First-principles data

Crystal & Space group & Theory & Result \\
\hline
monoclinic ScSb$_{3}$Se$_{4}$TeS & Pm, #6 & rVV10 & unit-cell volume 279.0 Å³; number of formula units Z 1 \\
trigonal Nb$_{3}$TiTa$_{2}$C$_{6}$ & P3m1, #156 & DFT-PBEsol & unit cell volume (Z = 1) 163.3 Å³; volume per atom 13.61 Å³ \\
La4N2Se3 & C2/c & r2SCAN+rVV10 & cell volume V 906.8 Å³; number of formula units Z 4 \\
orthorhombic AlInN$_{2}$ & Pna2$_{1}$, #33 & DFT-PBEsol & unit-cell volume 203.3 Å³; number of formula units Z 4; volume per atom 12.71 Å³ \\
rhombohedral ScCd$_{2}$N & R-3m, #166 & DFT-HSE06 & unit cell volume (hexagonal axes) 224.1 Å³; number of atoms in the cell 12 \\
KAg2I3 & R3m & HSEsol & unit cell volume (hexagonal axes) 1335 Å³; number of formula units Z 6 \\
tetragonal vanadium digermanide (VGe$_{2}$) & I4/mmm, #139 & DFT-HSE06 & volume of the conventional unit cell (Z = 2) 85.52 Å³ \\
rhombohedral VB$_{3}$ & R-3m, #166 & PET-OMat-S (machine-learned potential) & cell volume (hexagonal axes, 24 atoms) 203.1 Å³; volume per atom 8.463 Å³ \\
zinc-blende lithium bromide & - & SevenNet-0+D3(BJ) (machine-learned potential) & cell volume (Z = 4) 194.6 Å³ \\
hexagonal ZrSiC$_{2}$ & P6$_{3}$mc, #186 & PW91 & volume of the conventional unit cell (Z = 2) 107.7 Å³; volume per atom 13.46 Å³ \\
A15 triniobium germanide & Pm-3n, #223 & PW91 & unit cell volume (Z = 2) 138.6 Å³ \\
hexagonal CaCdAsCl & P-6m2, #187 & PBE+D3(BJ) & unit cell volume (Z = 1) 112.5 Å³; volume per atom 28.13 Å³ \\
tetragonal VTi$_{3}$C$_{2}$N$_{2}$ & P4mm, #99 & PET-OMAD-S (machine-learned potential) & unit cell volume (8 atoms) 74.43 Å³; volume per atom 9.303 Å³ \\
orthorhombic AlB$_{3}$P$_{2}$Sb$_{2}$ & Cmm2, #35 & r2SCAN-L & cell volume 272.8 Å³; number of formula units Z 2; volume per atom 17.05 Å³ \\
monoclinic Sc$_{3}$Se$_{2}$Te$_{2}$ & C2/m, #12 & r2SCAN+D3(BJ) & cell volume 356.1 Å³; number of formula units Z 2 \\
rock-salt CdTe & Fm-3m & DFT-r2SCAN & cell volume 225.8 Å³; number of atoms in the cell 8; volume per atom 28.22 Å³ \\